Computed values

calcite-type FeBO<sub>3</sub>, transition: Néel; HSE06 fit to orders, Monte Carlo; T_N from exchange constants fitted to HSE06 energies of spin configurations 269 K; vs measured: Néel temperature 348 K